Formula, Symmetry, Functional, Result
CoGe2Pt, Pmc21, r²SCAN, electron occupation of the 4p subshell per germanium atom 2.7; normalized first moment of the occupied Ge 4p projected density of states about EF -4.15 eV
La2AgAl3, Fmmm, r²SCAN, electron occupation of the 5d subshell per lanthanum atom 2.2; normalized first moment of the occupied La 5d projected density of states about EF -1.80 eV; electron occupation of the 4f subshell per lanthanum atom 0.1; normalized first moment of the occupied La 4f projected density of states about EF -1.35 eV; electron occupation of the 4d subshell per silver atom 9.7; normalized first moment of the occupied Ag 4d projected density of states about EF -5.11 eV
MgSr6Zn5, Cmmm, r²SCAN, electron occupation of the 3d subshell per zinc atom 10; normalized first moment of the occupied Zn 3d projected density of states about EF -7.16 eV
GaPS2Y4, P2/m, r²SCAN, electron occupation of the 4d subshell per yttrium atom 2.0; electron occupation of the 4s subshell per gallium atom 1.2; normalized first moment of the occupied Ga 4s projected density of states about EF -5.97 eV; electron occupation of the 4p subshell per gallium atom 2.4; normalized first moment of the occupied Ga 4p projected density of states about EF -1.06 eV; electron occupation of the 3p subshell per phosphorus atom 4.0
Ba4Nb3O12Ti, Im-3m, r2SCAN+U, electron occupation of the 5p subshell per barium atom 5.9; normalized first moment of the occupied Ba 5p projected density of states about EF -13.70 eV; electron occupation of the 3d subshell per titanium atom 2.1; normalized first moment of the occupied Ti 3d projected density of states about EF -4.56 eV; electron occupation of the 4d subshell per niobium atom 2.8; normalized first moment of the occupied Nb 4d projected density of states about EF -5.35 eV
C7H4BClF3KO, P21/c, r2SCAN+rVV10, electron occupation of the 3p subshell per potassium atom 6.0; occupied K 3p band center relative to the valence band maximum -12.20 eV; electron occupation of the 1s subshell per hydrogen atom 0.7; occupied H 1s band center relative to the valence band maximum -5.77 eV; electron occupation of the 2p subshell per boron atom 1.1; occupied B 2p band center relative to the valence band maximum -6.98 eV
C20H20AsF6O4S8, P-1, r2SCAN+rVV10, electron occupation of the 4p subshell per arsenic atom 0.9; normalized first moment of the occupied As 4p projected density of states about EF -9.53 eV; electron occupation of the 2p subshell per oxygen atom 4.0; normalized first moment of the occupied O 2p projected density of states about EF -6.53 eV; electron occupation of the 3p subshell per sulfur atom 3.7; normalized first moment of the occupied S 3p projected density of states about EF -5.50 eV
CaF6Fe, P-1, r2SCAN+U, electron occupation of the 3d subshell per iron atom 5.4; occupied Fe 3d band center relative to the valence band maximum -5.88 eV; electron occupation of the 2p subshell per fluorine atom 5.6; occupied F 2p band center relative to the valence band maximum -2.56 eV
S2Sr3Te, P-3m1, r2SCAN+rVV10, electron occupation of the 5s subshell per tellurium atom 1.8; occupied Te 5s band center relative to the valence band maximum -9.73 eV; electron occupation of the 5p subshell per tellurium atom 5.4; occupied Te 5p band center relative to the valence band maximum -1.28 eV; electron occupation of the 3p subshell per sulfur atom 5.4; occupied S 3p band center relative to the valence band maximum -2.13 eV
F12Mg3PbRb4, Im-3m, r²SCAN, electron occupation of the 4p subshell per rubidium atom 6.0; occupied Rb 4p band center relative to the valence band maximum -8.25 eV; electron occupation of the 6s subshell per lead atom 1.8; occupied Pb 6s band center relative to the valence band maximum -3.95 eV; electron occupation of the 6p subshell per lead atom 0.7; occupied Pb 6p band center relative to the valence band maximum -4.17 eV
AuHfPtRh, I-4m2, r²SCAN, electron occupation of the 5d subshell per hafnium atom 2.9; normalized first moment of the occupied Hf 5d projected density of states about EF -3.12 eV; electron occupation of the 4d subshell per rhodium atom 8.4; normalized first moment of the occupied Rh 4d projected density of states about EF -2.06 eV; electron occupation of the 5d subshell per platinum atom 9.0; normalized first moment of the occupied Pt 5d projected density of states about EF -3.38 eV
LaYMn2Si4, Pm, r²SCAN, electron occupation of the 5d subshell per lanthanum atom 2.4; normalized first moment of the occupied La 5d projected density of states about EF -2.68 eV; electron occupation of the 4f subshell per lanthanum atom 0.2; normalized first moment of the occupied La 4f projected density of states about EF -1.86 eV; electron occupation of the 4d subshell per yttrium atom 2.2; normalized first moment of the occupied Y 4d projected density of states about EF -2.61 eV